First-principles data

Cs2CeTa2O7 in C2/m / r2SCAN+U / cell volume (Z = 4) 781.0 Å³
CsErMgTe3 in Cmcm / r2SCAN / cell volume 909.1 Å³ / number of atoms in the cell 24 / volume per atom 37.88 Å³
MgZnPb2Br8 in C2/m / LDA / cell volume (24 atoms) 659.6 Å³
Rh2CuAl3 in P4/mmm / PBEsol / cell volume 78.40 Å³ / number of formula units Z 1
Y6NiZn2 in Immm / r2SCAN / cell volume (Z = 4) 928.1 Å³
cubic elpasolite cesium sodium yttrium fluoride / WC / cell volume 731.1 Å³ / number of formula units Z 4
wurtzite zinc(II) oxide / Tersoff (force field) / cell volume (Z = 2) 47.17 Å³
defect chalcopyrite ZnGa2Se4 in I-4 / PBE / cell volume (Z = 2) 350.6 Å³ / volume per atom 25.04 Å³
La3MgRh8 in R3m / r2SCAN / cell volume (hexagonal axes, 36 atoms) 653.0 Å³
RuCuGa2 in Fm-3m / PBEsol / cell volume 211.6 Å³ / number of formula units Z 4 / volume per atom 13.22 Å³
Tl4ZrSe4 in C2/m / rev-vdW-DF2 / cell volume (18 atoms) 522.4 Å³
ScAgS2 in P-3m1 / PET-OMAD-S (machine-learned potential) / cell volume 73.46 Å³ / number of formula units Z 1
Mg2Ir3Ga in P-3m1 / r2SCAN / cell volume 85.56 Å³ / number of atoms in the cell 6 / volume per atom 14.26 Å³
AlP (aluminium phosphide) in P-6m2 / PBEsol / cell volume 32.89 Å³ / number of atoms in the cell 2
Pd8Al in I4/mmm / r2SCAN / cell volume 264.8 Å³ / number of formula units Z 2
ScAl3N4 in P-43m / r2SCAN+rVV10 / cell volume (8 atoms) 90.70 Å³
Zn16Ta7NbN24 in Pm / r2SCANh / cell volume 602.4 Å³ / number of formula units Z 1
SiS2 (silicon disulfide) in P42/nmc / rev-vdW-DF2 / cell volume (6 atoms) 125.5 Å³
Cs2ZnSn3Se8 in P212121 / BLYP (remark: it relaxed far from the starting structure) / cell volume (Z = 4) 2365 Å³
LiPd2H4 in Cmcm / r2SCAN / cell volume 231.0 Å³ / number of formula units Z 4
CuAl3TeS4 in C2 / r2SCAN / cell volume 786.2 Å³ / number of atoms in the cell 36
TlWF6 in P-1 / r2SCAN+U / cell volume (8 atoms) 128.9 Å³ / volume per atom 16.11 Å³
TiCoSi in P-62m / PET-MAD-S 1.6 (machine-learned potential) / cell volume (Z = 3) 114.6 Å³ / volume per atom 12.74 Å³
Ca3MgPd2Ag in Cmcm / r2SCAN / cell volume 670.9 Å³ / number of atoms in the cell 28 / volume per atom 23.96 Å³